DFT results

crystal & system & theory & remark & metastable E(2-/-) - E$_{VBM}$ [eV] & metastable E$_{CBM}$ - E(2-/-) [eV] \\
\hline
m-zirconium oxide & Sr substitutional on Zr paired with an Al substitutional on Zr (Sr$_\text{Zr}$–Al$_\text{Zr}$) & hybrid DFT (HSE06) & the host may rearrange around Al_Zr–Sr_Zr(-1) & 2.11 & 3.09 \\